Computed values

- Ta2Co3Sn, (10-10) film, about 13 Å thick (on the ordered crystal's own axes): r²SCAN D(E) averaged from about 0.2 eV below to about 0.2 eV above E_F 1.159 states/eV per atom